With HSE06, we obtain for the (010) surface of MgTi11O20 in Cm (ending in 2 O over Ti2O2, Ti2O2, 2 O and MgTiO2, from the bulk band edges) a surface ionization energy of 4.89 eV.
Calculations on a (11-20) film of Rb4BeP2 (about 9 Å thick (on the ordered crystal's own axes)) with HSEsol yield an ionization energy of 2.76 eV.
Calculations on the (110) surface of orthorhombic RuO2 in Pbcn, no. 60 with r2SCAN yield a surface ionization energy of 6.16 eV.
With HSE06, we obtain for the (100) surface of monoclinic Te2O5 in P2_1, no. 4 (O-terminated, with O beneath, from the bulk band edges) a surface ionization energy of 9.49 eV.
Calculations on the (10-10) surface of trigonal V2Ca4O9 in P-3c1, no. 165 (terminated by 2 Ca, with O beneath, from the bulk band edges) with r2SCAN yield a surface ionization energy of 3.63 eV.
With r2SCAN+U, we obtain for the (100) surface of monoclinic Fe4O9P2 in P2_1/c, no. 14 (Fe-terminated, with O, O, FeO2, FeO2P, P, O and FeO beneath, from the bulk band edges) a surface ionization energy of 4.85 eV.
Calculations on the (010) surface of orthorhombic Sr6CoC2N7 in P2_12_12, no. 18 (terminated by a half layer of N, with C beneath, from the bulk band edges) with HSE06 yield a surface ionization energy of 3.81 eV.
With r2SCAN, we obtain for the (100) surface of cubic IrVGe in F-43m, no. 216 (VGe-terminated, with Ir beneath, from the bulk band edges) a surface ionization energy of 4.48 eV.
With r2SCAN, we obtain for Te substituting for Br in a sheet of CaOBr (1 in 8) (remark: doubtful) an ionization energy of 6.30 eV.
With HSE06, we obtain for the (10-11) surface of hexagonal CuCaAs in P6_3/mmc, no. 194 (terminated by a half layer of Ca, with Cu beneath, from the bulk band edges) a surface ionization energy of 2.43 eV.
With r2SCAN+rVV10, we obtain for the (001) surface of orthorhombic Au2SrSiTe4 in I222, no. 23 (terminated by 2 Te, with SrAu2Si beneath, from the bulk band edges) a surface ionization energy of 4.95 eV.
With HSE06, we obtain for the (10-10) surface of CaAgSb in P63mc (ending in half a plane of Ca over AgSb, from the bulk band edges) a surface ionization energy of 2.06 eV.
With WC, we obtain for the (100) surface of tetragonal ordered AgIn0.5Ga0.5Te2 in I-42m, no. 121 (12.5 Å thick) a surface ionization energy of 4.49 eV.
Calculations on the (11-20) surface of hexagonal ScLuY2O6 in P-6m2, no. 187 (3.6 Å thick) with HSE06 yield a surface ionization energy of 6.28 eV.
With HSE06, we obtain for the (100) surface of monoclinic AcHO2 in P2_1/m, no. 11 (13.0 Å thick) a surface ionization energy of 5.29 eV.
With r2SCAN+rVV10, we obtain for the (100) surface of Sb2S3 in Pnma a surface ionization energy of 5.70 eV.
Calculations on the (010) surface of MgCdSe2 in Cm (6.4 Å film) with HISS+SOC yield a surface ionization energy of 6.68 eV.
Calculations on the (001) surface of orthorhombic Ba5P4 in Cmce, no. 64 (12.5 Å thick) with r2SCAN yield a surface ionization energy of 2.01 eV.
Calculations on the (010) surface of K2B12F12 in C2/c (ending in 2 F over half a plane of K and 2 F, from the bulk band edges) with HSE06 yield a surface ionization energy of 6.91 eV.
Calculations on the (10-10) surface of trigonal Mg2K2Si2O7 in P-31m, no. 162 (4.4 Å thick) with HSE06 yield a surface ionization energy of 5.07 eV.
Calculations on the (100) surface of Sr2NbO3N in Cmcm (ending in O over Sr, from the bulk band edges) with HSE06 yield a surface ionization energy of 3.40 eV.
Calculations on the (100) surface of orthorhombic AgAsS in Pnma, no. 62 (Ag-terminated, with S beneath, from the bulk band edges) with HSE06 yield a surface ionization energy of 5.00 eV.
Calculations on the (120) surface of orthorhombic ordered Mg0.5Cd0.5S in Pna2_1, no. 33 with r2SCAN+rVV10 yield a surface ionization energy of 6.47 eV.
With r2SCAN+rVV10, we obtain for the (0001) surface of trigonal AlGeTe3 in P-31m, no. 162 (terminated by 3 Te, with Ge beneath, from the bulk band edges) a surface ionization energy of 5.53 eV.
With HSE06, we obtain for the (010) surface of orthorhombic perovskite TiBaO3 (terminated by a half layer of O, with BaTiO beneath, from the bulk band edges) a surface ionization energy of 6.91 eV.
With HSE06, we obtain for the (100) surface of orthorhombic AlInBa2Se5 in Cmc2_1, no. 36 (AlInBa2Se5-terminated, with AlInBa2Se5 beneath, from the bulk band edges) a surface ionization energy of 5.26 eV.
Calculations on the (101) surface of orthorhombic ScYO3 in Ibca, no. 73 (ScO2-terminated, with O beneath, from the bulk band edges) with r2SCAN yield a surface ionization energy of 5.22 eV.
Calculations on the (116) surface of tetragonal Zn2GeP2Te in I-4m2, no. 119 with r2SCAN+rVV10 yield a surface ionization energy of 5.40 eV.
Calculations on the O(S) defect in a sheet of BiSF (doped with 25% oxygen) with PBEsol (remark: doubtful) yield an ionization energy of 6.94 eV.
Calculations on an atomically thin sheet of monoclinic NiS2 in P2_1/c, no. 14 (1 layer thick) with vdW-DF3-opt2 yield a surface ionization energy of 5.53 eV.
With r2SCAN, we obtain for the (010) surface of monoclinic BiYO4 in P2/c, no. 13 (terminated by 2 O, with Y beneath, from the bulk band edges) a surface ionization energy of 7.86 eV.
With HSE06, we obtain for the (10-5) surface of monoclinic As2O3 in P2_1, no. 4 (O-terminated, with AsO2 beneath, from the bulk band edges) a surface ionization energy of 7.01 eV.